Simulation summary

Formula  Symmetry  Theory  Remark  Result
AgCd2InS4  Cm  r2SCAN  -  magnetic moment 0.00 μB/formula unit
BaCrS2  P4/nmm, no. 129  PBEsol  other calculations of this phase find no net moment  total magnetic moment per formula unit 3.94 μB
Ba3Ge2O7  I4/mmm, no. 139  r2SCAN  -  magnetic moment 0.00 μB/formula unit
CrSiTeO7  P-1  r2SCAN+rVV10  the magnetic order is undecided  magnetic moment 0.5 μB/formula unit